Simulation summary

crystal  space group  functional  result  expt.
GaAlPN  P-4m2  GGA-PBEsol  lowest optical phonon at the zone centre (negative if imaginary) 91.81 cm⁻¹; mean linear thermal expansion coefficient at 300 K 4.765 10⁻⁶/K; mean Grüneisen parameter at 300 K 0.799; heat capacity at constant pressure at 300 K 79.36 J/(mol K); entropy at 298.15 K 78.52 J/(mol K)  -
Ga4PAs2Sb  P-42m  PET-OMAD-S (machine-learned potential)  lowest optical phonon at the zone centre (negative if imaginary) 69.62 cm⁻¹; mean linear thermal expansion coefficient at 300 K 5.270 10⁻⁶/K; mean Grüneisen parameter at 300 K 0.596; heat capacity at constant pressure at 300 K 185.84 J/(mol K); entropy at 298.15 K 266.64 J/(mol K)  -
Ti3C2N  I4/mmm  GGA-PBEsol  lowest optical phonon at the zone centre (negative if imaginary) 257.5 cm⁻¹; mean linear thermal expansion coefficient at 300 K 5.904 10⁻⁶/K; mean Grüneisen parameter at 300 K 1.649; heat capacity at constant pressure at 300 K 105.78 J/(mol K); entropy at 298.15 K 79.02 J/(mol K)  -
MgSiO3  R3c  PET-OMAD-S (machine-learned potential)  lowest optical phonon at the zone centre (negative if imaginary) 263.0 cm⁻¹; mean linear thermal expansion coefficient at 300 K 6.428 10⁻⁶/K; mean Grüneisen parameter at 300 K 1.369; heat capacity at constant pressure at 300 K 82.45 J/(mol K); entropy at 298.15 K 56.45 J/(mol K)  MgSiO3 (clinoenstatite): linear thermal expansion coefficient 8.2 10⁻⁶/K (mean coefficient); MgSiO3 (enstatite, Pbca): Grüneisen parameter 1.23 (300 K), heat capacity 82.1 J/(mol K) (298 K); MgSiO3 (phase not stated): standard entropy 15.4 cal/(mol K) (298 K)
ordered Hf0.5Zr0.5O2  Pmn21  PET-OMAD-S (machine-learned potential)  lowest optical phonon at the zone centre (negative if imaginary) 76.35 cm⁻¹; mean linear thermal expansion coefficient at 300 K 8.796 10⁻⁶/K; mean Grüneisen parameter at 300 K 1.950; heat capacity at constant pressure at 300 K 57.12 J/(mol K); entropy at 298.15 K 54.30 J/(mol K)  -
SnCaSe2  R-3m  DFT-LDA  lowest optical phonon at the zone centre (negative if imaginary) 69.26 cm⁻¹; mean linear thermal expansion coefficient at 300 K 15.77 10⁻⁶/K; thermal expansion coefficient across the c axis at 300 K 18.58 10⁻⁶/K; thermal expansion coefficient along the c axis at 300 K 10.15 10⁻⁶/K; mean Grüneisen parameter at 300 K 1.733; heat capacity at constant pressure at 300 K 98.92 J/(mol K)  -
PtIrMoW  Pmmm  PET-OMAD-S (machine-learned potential)  lowest optical phonon at the zone centre (negative if imaginary) 93.00 cm⁻¹; mean linear thermal expansion coefficient at 300 K 6.624 10⁻⁶/K; mean Grüneisen parameter at 300 K 2.287; heat capacity at constant pressure at 300 K 96.76 J/(mol K); entropy at 298.15 K 140.16 J/(mol K)  -
MgPt3O6  Cmmm  r2SCAN meta-GGA  lowest optical phonon at the zone centre (negative if imaginary) 130.5 cm⁻¹; mean linear thermal expansion coefficient at 300 K 5.598 10⁻⁶/K; mean Grüneisen parameter at 300 K 1.337; heat capacity at constant pressure at 300 K 181.3 J/(mol K); entropy at 298.15 K 171.9 J/(mol K)  -
In3As2P  I-4m2  GGA-PBEsol  lowest optical phonon at the zone centre (negative if imaginary) 48.67 cm⁻¹; mean linear thermal expansion coefficient at 300 K 4.916 10⁻⁶/K; mean Grüneisen parameter at 300 K 0.609; heat capacity at constant pressure at 300 K 140.94 J/(mol K); entropy at 298.15 K 221.34 J/(mol K)  -
ordered Si0.5Sn0.5O2  P21/c  PET-OMAD-S (machine-learned potential)  lowest optical phonon at the zone centre (negative if imaginary) 136.6 cm⁻¹; mean linear thermal expansion coefficient at 300 K 5.573 10⁻⁶/K; mean Grüneisen parameter at 300 K 1.242; heat capacity at constant pressure at 300 K 51.00 J/(mol K); entropy at 298.15 K 41.58 J/(mol K)  -
Ga4AsSb3  P-4m2  GGA-PBEsol  lowest optical phonon at the zone centre (negative if imaginary) 47.45 cm⁻¹; mean linear thermal expansion coefficient at 300 K 6.753 10⁻⁶/K; mean Grüneisen parameter at 300 K 0.765; heat capacity at constant pressure at 300 K 190.48 J/(mol K); entropy at 298.15 K 299.92 J/(mol K)  -
CuPdLaCa  F-43m  PET-OMAD-S (machine-learned potential)  lowest optical phonon at the zone centre (negative if imaginary) 69.18 cm⁻¹; mean linear thermal expansion coefficient at 300 K 15.79 10⁻⁶/K; mean Grüneisen parameter at 300 K 1.529; heat capacity at constant pressure at 300 K 99.60 J/(mol K); entropy at 298.15 K 183.56 J/(mol K)  -